Computed values

Q: What does r²SCAN+U give for CrF4 in #109?
A: The ΔE to next VB (same spin) is 0.22 eV.

Q: What does r2SCAN give for Ag3Bi3NpS8 in R-3m?
A: The energy above hull (E_hull) is 8 meV per atom, the E_coh per atom is 3.52 eV/atom and the ρ is 6.80 g/cm^3.

Q: What does HSE06 give for N replacing S (N_{S}) in Ba2TiS4 in #11 (4f site at (-0.01, 0.01, 0.72))?
A: The (+1/+2) CTL above the VBM is 0.13 eV, the (+1/+2) CTL below the CBM is 3.18 eV, the (-1/+1) CTL above the VBM is 1.09 eV and the (-1/+1) CTL below the CBM is 2.21 eV.

Q: What does r²SCAN+rVV10 shifted to the HSE06 gap give for Sb2Se3 in #167?
A: The calculated absorption threshold measured from the band-gap energy is 0.32 eV, the direct optical absorption onset E_onset at 10 μm⁻¹ is 1.36 eV, the linear absorption coefficient (direct transitions, 589 nm) is 51 per μm and the ideal solar conversion efficiency of a 0.5 micron thick PV cell without phonon-assisted absorption is 5.8 %.

Task: estimate the r²SCAN+rVV10 result for the (100) surface of Ba5Sb4 in Cmce (ending in Sb over 2 Ba).
Answer: surface energy γ 0.64 J m-2

Q: What does r2SCAN give for Dy4FeGa12 in Im-3m?
A: The reflectance at 450 nm is 64 %, the reflectance at 550 nm is 62 %, the reflectance at 633 nm is 61 % and the reflectance at 650 nm is 61 %.

Q: What does HSE06 + SOC give for SiTe2 in #14?
A: The intrinsic S(600 K) along the σ_max axis is -285 uV/K, the intrinsic S(900 K) along the σ_max axis is -318 uV/K, the undoped Seebeck coefficient along the second-best conducting direction at 600 K is -56 uV/K and the intrinsic Seebeck coefficient along the least conductive principal axis at 900 K is -59 uV/K.

Q: What does r2SCAN give for EuPb in P4/mmm?
A: The wavelength of the reflectance dip is 410 nm and the reflectance at the local minimum of the reflection spectrum is 45 %.

Task: estimate the HSE06 result for Sr4PBiS in #107.
Answer: volume 35.3 Å^3/atom

Q: What does r²SCAN+rVV10 give for KNaNpSe3 in #11?
A: The E_form is -1.55 eV/atom.

Q: What does r²SCAN+rVV10 give for In8As7P in #216?
A: The C11 is 86.3 GPa, the C12 is 48.9 GPa and the C44 is 39.3 GPa.

Task: estimate the r²SCAN+rVV10 result for AgHI2 in #49.
Answer: energy above hull (E_hull) 42 meV per atom, E_coh per atom 2.20 eV/atom, ρ 5.03 g/cm^3 and spin-orbit-corrected formation energy per atom -0.081 eV/atom

Q: What does r²SCAN+rVV10 give for Bi8Se9 in #166?
A: The volume is 29.8 Å^3/atom.

Q: What does r2SCAN give for La2ScP3 in #164?
A: The wavelength of the reflectance dip is 500 nm and the reflectance at the local minimum of the reflection spectrum is 34 %.

Q: What does PET-OMat-S (machine-learned potential) give for AlPd6Te in #123 (with the lattice vectors of ScPd6Te)?
A: The elastic stiffness constant C44 is 29.83 GPa, the Poisson's ratio (Hill) is 0.407, the longitudinal wave velocity of the polycrystalline aggregate is 3.962 km s⁻¹, the transverse acoustic velocity vT in polycrystalline form is 1.570 km s⁻¹ and the Debye temperature ΘD from the average sound velocity is 207.8 K.

Task: estimate the r2SCAN result for Zr2AlSi in #59.
Answer: real dielectric function ε1(633 nm) 6.2 and imaginary part of the relative permittivity at 633 nm 18

Task: estimate the r²SCAN+rVV10 result for MnTeI in Pmmn.
Answer: total DOS at the Fermi energy calculated with SOC 0.52 per eV per atom

Task: estimate the r²SCAN+rVV10 result for a film of K(110) [Im-3m] on GaP(110) [F-43m] (remark: this method failed a lab check: work of separation).
Answer: interfacial work of separation 0.77 J m-2

Task: estimate the HSE06 result for MgHgSe2 in I-42d.
Answer: calculated minimum vertical gap between the valence and conduction bands 1.66 eV and calculated band gap with SOC 1.54 eV

Task: estimate the r2SCAN result for Ca2Ni4SbAs3 in P-4m2.
Answer: electric field gradient (EFG) Vzz at calcium nuclei 0.74 ×10²¹ V/m², asymmetry parameter η of the Ca EFG tensor 0.38, Ca quadrupolar coupling magnitude 0.725 MHz, highest nuclear quadrupole resonance frequency of calcium 0.153 MHz, electric field gradient (EFG) Vzz at antimony nuclei -21.6 ×10²¹ V/m² and asymmetry parameter η of the Sb EFG tensor 0.00

Q: What does r²SCAN with HSE06 band edges give for Nb on Si's site in Mg2Si2AsP3 in C2 (in the growth that favours it most)?
A: The formation energy (charge +1, Fermi level at VBM) is 1.51 eV, the formation energy (charge 0, Fermi level at VBM) is 2.47 eV, the formation energy (charge -1, Fermi level at VBM) is 4.35 eV and the formation energy (charge -2, Fermi level at VBM) is 7.20 eV.

Q: What does r²SCAN+rVV10 give for Na3Ba2USe6 in C2/m?
A: The electric field gradient (EFG) Vzz at barium nuclei is 5.41 ×10²¹ V/m², the asymmetry parameter η of the Ba EFG tensor is 0.36, the Ba quadrupolar coupling magnitude is 30.9 MHz and the highest nuclear quadrupole resonance frequency of barium is 15.8 MHz.

Q: What does r2SCAN give for RhIrPt2 in #160?
A: The resistivity–mean free path product along the worst axis is 6.14 ×10⁻¹⁶ Ω m².

Q: What does HSE06 give for N on O's site next to a vacancy of Sc in cubic Sc2O3 in Ia-3?
A: The association energy (positive if bound) for Fermi level in the middle of the gap is 0.49 eV, the association energy (positive if bound) for Fermi level at the conduction band minimum is -1.44 eV and the association energy (positive if bound) for neutral pair from neutral constituents is 4.37 eV.